[r²SCAN] Ta₅Fe₃ (P6₃/mcm): n(Ta 5d) per atom summed over filled states = 4.1, centroid of the occupied Ta 5d PDOS (EF = 0) = -2.35 eV, n(Fe 3d) per atom summed over filled states = 6.8, centroid of the occupied Fe 3d PDOS (EF = 0) = -2.24 eV
[r2SCAN with HSE06 band edges] PbSb2O6-type calcium metaantimonate, vacant Sb site, at the chemical potential limit most favorable to the defect: formation energy with the Fermi level at midgap = 9.16 eV